Calculated properties

formula & symmetry & functional & remark & E$_{mix}$ (ref. As$_2$S$_3$ and Bi$_2$S$_3$, both Pnma) [meV/atom] \\
\hline
BiAsS$_3$ & Pmn2$_1$ & r2SCAN+D3(BJ) & doubtful: the cell and its end members may not have kept one structure & 47.30 \\